AlBeB (space group F-43m) / r2SCAN / optical absorption per unit volume of a small spherical particle in water between 400 and 700 nm: 0.82 μm²/μm³ / optical absorption per unit volume of a small spherical particle in water between 700 and 1350 nm: 0.02 μm²/μm³
Ir2La2Si2B (space group C2/m) / r2SCAN / optical absorption per unit volume of a small spherical particle in water between 400 and 700 nm: 14 μm²/μm³ / optical absorption per unit volume of a small spherical particle in water between 700 and 1350 nm: 5.8 μm²/μm³
Zn3AgMg4 (space group R-3m) / r2SCAN / optical absorption per unit volume of a small spherical particle in water between 400 and 700 nm: 7.5 μm²/μm³ / optical absorption per unit volume of a small spherical particle in water between 700 and 1350 nm: 1.4 μm²/μm³
Al4GaAg3Ba2 (space group P-4m2) / r2SCAN / optical absorption per unit volume of a small spherical particle in water between 400 and 700 nm: 22 μm²/μm³ / optical absorption per unit volume of a small spherical particle in water between 700 and 1350 nm: 5.4 μm²/μm³
Al3Pd2Ru (space group P4/mmm) / r2SCAN / optical absorption per unit volume of a small spherical particle in water between 400 and 700 nm: 25 μm²/μm³ / optical absorption per unit volume of a small spherical particle in water between 700 and 1350 nm: 7.1 μm²/μm³
Sn2CuPtLa (space group P4/nmm) / r2SCAN / optical absorption per unit volume of a small spherical particle in water between 400 and 700 nm: 18 μm²/μm³ / optical absorption per unit volume of a small spherical particle in water between 700 and 1350 nm: 8.1 μm²/μm³
GaZn2RhSr (space group P4/mmm) / r2SCAN / optical absorption per unit volume of a small spherical particle in water between 400 and 700 nm: 12 μm²/μm³ / optical absorption per unit volume of a small spherical particle in water between 700 and 1350 nm: 5.4 μm²/μm³
IrYAs (space group P-62m) / r2SCAN / optical absorption per unit volume of a small spherical particle in water between 400 and 700 nm: 12 μm²/μm³ / optical absorption per unit volume of a small spherical particle in water between 700 and 1350 nm: 5.0 μm²/μm³
Ni5MgP (space group P4/mmm) / r2SCAN / optical absorption per unit volume of a small spherical particle in water between 400 and 700 nm: 17 μm²/μm³ / optical absorption per unit volume of a small spherical particle in water between 700 and 1350 nm: 3.3 μm²/μm³
Ho2Mo2C3 (space group C2/m) / r2SCAN / optical absorption per unit volume of a small spherical particle in water between 400 and 700 nm: 14 μm²/μm³ / optical absorption per unit volume of a small spherical particle in water between 700 and 1350 nm: 6.3 μm²/μm³
Sr3SbSe4 (space group I4/mmm) / r2SCAN+rVV10 / optical absorption per unit volume of a small spherical particle in water between 400 and 700 nm: 13 μm²/μm³ / optical absorption per unit volume of a small spherical particle in water between 700 and 1350 nm: 26 μm²/μm³
FeMnCrGe (space group F-43m) / r2SCAN / optical absorption per unit volume of a small spherical particle in water between 400 and 700 nm: 7.5 μm²/μm³ / optical absorption per unit volume of a small spherical particle in water between 700 and 1350 nm: 3.9 μm²/μm³